Simulation summary

Q: What does HSE06 give for EuAmZrVO6 (Cm)?
A: The calculated least direct gap is 0.37 eV.

Q: What does r2SCAN+rVV10 give for BaLaCl5 (C2/c)?
A: The electrons per atom (filled shells, Ba 5p) is 6.0, the band centre from the valence band top (filled shells, Ba 5p) is -10.96 eV, the electrons per atom (filled shells, La 5d) is 1.6, the electrons per atom (filled shells, La 4f) is 0.2, the band centre from the valence band top (filled shells, La 4f) is -1.31 eV and the electrons per atom (filled shells, Cl 3p) is 5.6.